Calculated properties

SrCo2GeO6 (#107) | r2SCAN+U | volume 13.0 Å³/atom
La2RhZn16 (#160) | r2SCAN meta-GGA | field gradient Vzz (Rh) 2.16 ×10²¹ V/m² | field gradient's asymmetry (Rh) 0.00